First-principles data

| Formula | Symmetry | Theory | Result |
|---|---|---|---|
| monoclinic GaAu₂NiO₆ | #15 | r²SCAN+U | dNN(Ni–O) 1.86 Å; dNN(Au–O) 1.97 Å; dNN(Ga–O) 1.97 Å |
| monoclinic RuY₅ | #12 | r²SCAN | dNN(Y–Ru) 2.86 Å; Y–Y nearest-neighbor distance 3.34 Å |
| orthorhombic Zn₆Au₂Cu | #71 | r²SCAN | dNN(Cu–Zn) 2.50 Å; dNN(Au–Zn) 2.62 Å |
| Ti2WZn | Fm-3m | r²SCAN | dNN(Ti–W) 2.72 Å; dNN(Ti–Zn) 2.72 Å |
| triclinic UNi₂Na₂Se₄ | #2 | r²SCAN | Ni–Ni nearest-neighbor distance 2.42 Å; dNN(Ni–Se) 2.43 Å; dNN(U–Se) 2.82 Å; dNN(Na–Se) 3.00 Å |
| tetragonal Bi₅SnCa₈ | #82 | r²SCAN+rVV10 | dNN(Ca–Bi) 3.20 Å; dNN(Ca–Sn) 3.31 Å |
| monoclinic Tl₂Rb₃I₅ | #12 | r²SCAN+rVV10 | dNN(Tl–I) 3.51 Å; dNN(Rb–I) 3.58 Å |
| hexagonal MoW₃Te₂Se₆ | #187 | r²SCAN+rVV10 | dNN(Mo–Se) 2.54 Å; dNN(W–Se) 2.54 Å; dNN(W–Te) 2.70 Å |
| monoclinic C₁₀H₁₁Cl₂NO₂ | #7 | r²SCAN+rVV10 | dNN(C–H) 1.08 Å; dNN(O–N) 1.22 Å; C–C nearest-neighbor distance 1.39 Å; dNN(C–Cl) 1.82 Å |
| Sb8Te3 | R-3m | r²SCAN+rVV10 | Sb–Sb nearest-neighbor distance 2.91 Å; dNN(Sb–Te) 3.01 Å |
| orthorhombic CrK₂OF₅ | #63 | r²SCAN+U | dNN(Cr–O) 1.57 Å; dNN(Cr–F) 1.84 Å; dNN(K–F) 2.78 Å |
| monoclinic Ti₃Ba₂O₈ | #12 | r²SCAN | dNN(Ti–O) 1.92 Å; dNN(Ba–O) 2.55 Å |
| Cs2NaInBr4 | P2/m | r²SCAN+rVV10 | dNN(Na–Br) 3.07 Å; dNN(In–Br) 3.27 Å; dNN(Cs–Br) 3.48 Å |
| monoclinic Pt₆La₂P | #12 | r²SCAN | dNN(Pt–P) 2.41 Å; dNN(La–Pt) 2.97 Å |
| cubic CrRu₂Si | #225 | r²SCAN | dNN(Ru–Cr) 2.55 Å; dNN(Ru–Si) 2.55 Å |
| rhombohedral PuPa₃Cs₂O₁₂ | #166 | r²SCAN | dNN(Pu–O) 2.00 Å; dNN(Pa–O) 2.14 Å; dNN(Cs–O) 3.41 Å |
| Pd2CuZn3 | P4/mmm | r²SCAN | dNN(Cu–Zn) 2.53 Å; dNN(Pd–Zn) 2.62 Å |
| rhombohedral Tl₄LiI₅ | #166 | r²SCAN+rVV10 | dNN(Li–I) 3.12 Å; dNN(Tl–I) 3.45 Å |
| La2MgRuC | P4/mmm | r²SCAN | dNN(Ru–C) 1.97 Å; dNN(La–C) 2.71 Å; dNN(La–Mg) 3.35 Å |
| orthorhombic Al₄Sr₇Si₉ | #42 | r²SCAN | Si–Si nearest-neighbor distance 2.39 Å; dNN(Al–Si) 2.40 Å; dNN(Sr–Si) 3.12 Å |
| Cs2KNiBr6 | P-3m1 | r²SCAN+U+rVV10 | dNN(Ni–Br) 2.54 Å; dNN(K–Br) 3.17 Å; dNN(Cs–Br) 3.64 Å |
| La2Pt4Sn3As | P-4m2 | r²SCAN | dNN(Pt–As) 2.62 Å; dNN(Pt–Sn) 2.62 Å; dNN(La–Sn) 3.46 Å |
| monoclinic Ga₂Pd₈Fe | #12 | r²SCAN | dNN(Pd–Ga) 2.48 Å; dNN(Fe–Pd) 2.55 Å |
| rhombohedral Pu₃K₃GeS₈ | #166 | r²SCAN+rVV10 | dNN(Ge–S) 2.65 Å; dNN(Pu–S) 2.73 Å; dNN(K–S) 3.14 Å |
| tetragonal ZnPdMg₄ | #97 | r²SCAN | dNN(Pd–Zn) 2.65 Å; dNN(Mg–Pd) 2.77 Å |
| Hf2Ni3Si | P63/mmc | r²SCAN | dNN(Ni–Si) 2.41 Å; dNN(Hf–Ni) 2.75 Å |
| orthorhombic CdPrCsSe₃ | #63 | r²SCAN+rVV10 | dNN(Cd–Se) 2.61 Å; dNN(Pr–Se) 3.00 Å; dNN(Cs–Se) 3.60 Å |
| Ca2Zn15In2 | R-3m | r²SCAN | Zn–Zn nearest-neighbor distance 2.55 Å; dNN(Zn–In) 2.76 Å; dNN(Ca–In) 3.13 Å |
| monoclinic CaSr₆Ba₂ | #12 | r²SCAN | dNN(Sr–Ca) 4.06 Å; Sr–Sr nearest-neighbor distance 4.16 Å; dNN(Ba–Sr) 4.24 Å |
| tetragonal Ga₄Rh₃Mn | #123 | r²SCAN | dNN(Rh–Ga) 2.58 Å; dNN(Mn–Ga) 2.65 Å |
| triclinic La₅LiSi₄ON₁₀ | #1 | r²SCAN | dNN(Si–O) 1.65 Å; dNN(Si–N) 1.71 Å; dNN(Li–N) 1.98 Å; dNN(La–N) 2.42 Å; dNN(La–O) 2.42 Å |
| rhombohedral GaZn₁₆Sc₂ | #160 | r²SCAN | Zn–Zn nearest-neighbor distance 2.47 Å; dNN(Zn–Ga) 2.56 Å; dNN(Sc–Ga) 2.94 Å; dNN(Sc–Zn) 2.99 Å |